Simulation summary

Calculations on In2S (P31m) with r2SCAN+rVV10 yield an interband imaginary permittivity ε″ at 0.5 eV of 41, an interband imaginary permittivity ε″ at 0.75 eV of 50, an interband imaginary permittivity ε″ at 1 eV of 38, an interband imaginary permittivity ε″ at 1.25 eV of 34, an interband imaginary permittivity ε″ at 1.5 eV of 26 and an interband imaginary permittivity ε″ at 2 eV of 24. Calculations on SrMg2Pt2 (I4/mmm) with r²SCAN yield an interband imaginary permittivity ε″ at 3 eV of 10 and an interband imaginary permittivity ε″ at 5 eV of 3.6.